At the MS-B86bl level, Cs2CaSnO4 in P-1 (P-1 order) (remark: doubtful: it includes the strain energy of another functional's geometry) shows a total-energy difference E − E(ordered P2/m) of -17.24 meV/atom.